Simulation summary

- Cr1 Ho3 O6 (R$\bar{3}$): r2SCAN+rVV10 cell volume (hexagonal axes, 60 atoms) 785.4 Å³, volume per atom 13.09 Å³
- Cs2CdTiO4 (I-4): LDA unit-cell volume 306.6 Å³, number of formula units Z 2
- Ge1 Si4 Sn3 (Amm2): LDA volume of the conventional unit cell 390.2 Å³, number of atoms in the cell 16, volume per atom 24.39 Å³
- titanium orthosilicate (F$\bar{4}$3m): r2SCAN unit-cell volume 495.6 Å³, number of formula units Z 4, volume per atom 20.65 Å³
- tetragonal zircon bismuth vanadium tetraoxide: HSE06+D3 unit cell volume 334.8 Å³, number of formula units Z 4, volume per atom 13.95 Å³
- NiZnGa (Imma): PET-OMat-S (machine-learned potential) unit cell volume 183.4 Å³, number of atoms in the cell 12, volume per atom 15.28 Å³
- In2 S1 Te1 (P4/mmm): PBE conventional cell volume (4 atoms) 101.3 Å³
- Ni1 Pb1 Sn2 Sr1 (Imm2): PBEsol unit cell volume (10 atoms) 248.8 Å³
- Be3 Cl5 H1 (Cc): r2SCAN+rVV10 unit cell volume (36 atoms) 721.1 Å³
- B1 C27 Cs4 Ni6 Te8 (Pm): r2SCAN cell volume (46 atoms) 868.9 Å³
- D1a WNi$_{4}$: PET-OMat-S (machine-learned potential) volume of the unit cell 116.7 Å³, number of atoms in the cell 10
- NaOH·H$_{2}$O (P2): r2SCAN+rVV10 unit-cell volume (6 atoms) 52.08 Å³
- Ca1 La4 Mg1 (P4/mmm): r2SCAN volume of the conventional unit cell 222.5 Å³, number of formula units Z 1
- RbPbSbBr6 (P312): PET-MAD-S 1.6 (machine-learned potential) unit cell volume (Z = 1) 368.6 Å³
- strontium hafnium oxide (Amm2): PBE (remark: doubtful) unit cell volume 140.7 Å³, number of formula units Z 2, volume per atom 14.07 Å³
- N1 Nb1 Zr1 (P3m1): LDA unit cell volume 43.05 Å³, number of formula units Z 1